compound	symmetry	method	remark	electronic EO coefficient r$_{41}$^el [pm/V]	electronic EO coefficient r$_{63}$^el [pm/V]
La$_{2}$Be$_{2}$GeO$_{7}$	No. 113	r²SCAN	signs depend on the cell's orientation	-0.13	-0.13